First-principles data

CrAl2Ga2 (Fmmm) by SCAN => volume 18 Å³ per atom
Sc2VAsO8 (Amm2), +0.75% isotropic strain within the (001) plane by evGW0@r2SCAN => computed smallest direct gap 6.387 eV, median energy of the optical transitions 10.97 eV
NiF3 (nickel trifluoride) (C2) by r2SCAN+U => mean Bader basin volume (Ni) 7.3 Å³, mean Bader basin volume (F) 12.5 Å³
Rb2H2SSe (Pm) by r2SCAN meta-GGA => lowest optical phonon at the zone centre (negative if imaginary) 32.08 cm⁻¹, mean electronic relative permittivity 2.749, long-wavelength refractive index (mean over directions) 1.658